First-principles data

HoWC2 (Pnma) was studied in r2SCAN, where its rigidity modulus equals 126 GPa, its elastic modulus (E) equals 318 GPa, its Poisson's ratio ν equals 0.26, its ρ equals 12.1 g/cm3, its bulk modulus −V(∂P/∂V) equals 221 GPa and its universal elastic anisotropy index equals 0.08.
FeVHf (Imma, no. 74) was studied in r2SCAN, where its PDOS(EF) of hafnium 5d orbitals per eV per atom of Hf equals 0.52, its PDOS(EF) of vanadium 3d orbitals per eV per atom of V equals 0.65 and its PDOS(EF) of iron 3d orbitals per eV per atom of Fe equals 0.44.
Within r2SCAN+rVV10, VTl3Se2S2 (Fmm2, no. 42) is found to have an average Bader charge of Tl of 0.59 e, an average Bader charge of V of 1.51 e, an average Bader charge of Se of -0.79 e and an average Bader charge of S of -0.85 e.
A N antisite on the Si site in orthorhombic ZnSiN2 was studied in HSE06, where its (3-/2-) charge transition level above the VBM equals 4.61 eV and its (3-/2-) charge transition level below the CBM equals 0.23 eV.
Within HSE06, Sn-site Al in Bi2SnHg (Fm-3m, no. 225) (1 out of 8) is found to have a mean density of states in a window of roughly ±0.4 eV centred on EF of 0.547 states/eV per atom.
Within r2SCAN+rVV10, AuLa4AsTe2 (P2/m, no. 10) is found to have a net magnetization of 0.07 Bohr magnetons per atom.
Al-site Nb in non-crystalline La20Al20O60 (⟨…⟩ over sites) was studied in HSE06 (remark: this method missed its lab check; a learned potential made the glass), where its vertical transition level (+2 → +1) relative to the valence band maximum equals 4.85 eV, its Ec − E_vert(+2→+1) equals 0.41 eV, its vertical transition level (+1 → +2) relative to the valence band maximum equals 2.00 eV, its Ec − E_vert(+1→+2) equals 3.27 eV, its vertical transition level (0 → +1) relative to the valence band maximum equals 2.80 eV and its Ec − E_vert(0→+1) equals 2.46 eV.
Within r2SCAN, Rh2GeSi (P2_1/m, no. 11) is found to have a Si 3p PDOS per atom integrated over occupied states of 2.6 and an occupied Si 3p band center relative to the Fermi level of -4.14 eV.
BePdLaN (P4/nmm, no. 129) was studied in r2SCAN, where its imaginary part of the dielectric constant due to interband transitions at 3 eV equals 11 and its imaginary part of the dielectric constant due to interband transitions at 5 eV equals 6.4.
Au7YBa4F32 (P1, no. 1) (spin-restricted) was studied in r2SCAN, where its E_f equals -2.36 eV atom⁻¹.
C17H10F6N2NiOS2 (P-1) was studied in r2SCAN+rVV10, where its calculated Eg (direct) equals 0.95 eV.
ZnLaSbO (R-3m, no. 166) was studied in r2SCAN with spin–orbit coupling, where its spin-orbit-induced spin splitting in the valence band equals 0.00 meV, its k-linear spin-splitting coefficient of the valence band equals 0.00 eV Å, its spin-splitting energy ΔE (CB) equals 0.00 meV and its linear spin-splitting coefficient of the conduction band equals 0.00 eV Å.